Simulation summary

a switching path run on Li3AlF6 (R3) finished: ideal switching field = 29.8 MV/cm
a switching path (energies and Berry phases in r2SCAN) run on LiSbSiO5 (Cc, monoclinic) finished: ideal switching field = 2.6 MV/cm